We ran r2SCAN+rVV10 on Au3TaTe4 [P-43m] and found that its electrons per atom (filled shells, Te 5p) is 4.3 and its band centre from the valence band top (filled shells, Te 5p) is -3.29 eV.
When tetragonal SrTaIr2Al [I-4m2, no. 119] is calculated with PET-MAD-S 1.6 (machine-learned potential), the elastic constant C44 is 53.19 GPa, the Poisson's ratio (Hill average) is 0.314, the longitudinal speed of sound in a polycrystal is 4.168 km/s, the transverse speed of sound in a polycrystal is 2.169 km/s and the elastic Debye temperature is 265.2 K.
We ran PBEsol on monoclinic Pd3CoPtNi5 [Pm, no. 6] (-1.5% biaxial strain in the (001) plane) and found that its longest distance from Ni to its first shell of neighbours is 2.702 Å and its strain normal to the (001) plane is 1.504 %.
When tetragonal Li2Mg2PdAuGa2 [P-4m2, no. 115] is calculated with r²SCAN, the states at the Fermi level is 0.27 per eV per atom.
When trigonal GaAl4BP6 [P3m1, no. 156] is calculated with LAK, the volume is 19.4 Å³/atom.
When interstitial I in BiTeI [P21/m] is calculated with r2SCAN+rVV10 with HSE06 band edges (remark: further charges may be stable), the transition level above valence band (+1/-1) is 1.14 eV and the transition level below conduction band (+1/-1) is 0.59 eV.
When Sr2ScAlSe5 [Cmc21] is calculated with r2SCAN+SOC, the r2SCAN gap with the coupling is 1.78 eV.
When monoclinic Sr3Sn2As4 [P2_1/c, no. 14] is calculated with r2SCAN+rVV10, the energy above hull is 0.0 meV/atom, the cohesive energy is 3.77 eV/atom, the density is 5.01 g/cm³ and the formation energy with spin-orbit coupling is -0.986 eV/atom.